Ir(111) on HfO2(101) (tetragonal zirconia structure) was studied in r²SCAN+rVV10 with HSE06 band edges, where its Schottky barrier Φ_n equals 3.11 eV.